First-principles data

compound  space group  theory  result
Al4Co3Mn  P4/mmm  LDA  volume of the conventional unit cell 89.94 Å³; number of formula units Z 1; volume per atom 11.24 Å³
SnGeO3  R3m  WC  volume of the conventional unit cell (hexagonal axes, 15 atoms) 175.7 Å³; volume per atom 11.72 Å³
zinc-blende GeC  F-43m  r²SCAN  volume of the conventional unit cell (8 atoms) 95.28 Å³
Ga3B2P3Sb2  R3m  HSE  volume of the conventional unit cell (hexagonal axes, Z = 3) 586.7 Å³
LiPo  Fm-3m  r2SCAN+rVV10  volume of the conventional unit cell (8 atoms) 199.3 Å³
Pb2ZrSnO6  P4mm  RPBE  volume of the conventional unit cell 150.6 Å³; number of formula units Z 1
Y2Sc3N5  I4/mmm  PET-OMat-S (machine-learned potential)  volume of the conventional unit cell (Z = 2) 258.2 Å³; volume per atom 12.91 Å³
ZnPbTe2  P63mc  PET-OMat-S (machine-learned potential)  volume of the conventional unit cell (Z = 2) 302.9 Å³